orthorhombic LaSc₂Ga₄ [Immm] was studied in DFT-r2SCAN, where its conventional cell volume (Z = 2) equals 304.6 Å³. Within DFT-r2SCAN, triclinic Cs₈Zr₃Ti₁₂TaAsO₃₅ [P1] is found to have a conventional cell volume of 1082 Å³ and a number of formula units Z of 1. Within DFT-PBEsol, tetragonal LaIn₃ [I4/mmm] is found to have a conventional cell volume of 213.0 Å³ and a number of atoms in the cell of 8. monoclinic Ge₂CSi₇ [Cm] was studied in DFT-r2SCAN, where its conventional cell volume (20 atoms) equals 364.8 Å³. Within DFT-r2SCAN, orthorhombic Cr₂SiO₄ [Fddd] is found to have a conventional cell volume (56 atoms) of 610.4 Å³. Within r²SCAN+rVV10, orthorhombic Pt₃Pb₂Te₂ [Pmmn] is found to have a conventional cell volume (14 atoms) of 340.9 Å³ and a volume per atom of 24.35 Å³. hexagonal KCoO₂ [P6₃/mmc] was studied in DFT-r2SCAN, where its conventional cell volume (8 atoms) equals 88.13 Å³. tetragonal KCuH₂ [I4̄2d] was studied in PBEsol+D3(BJ), where its conventional cell volume (16 atoms) equals 193.6 Å³.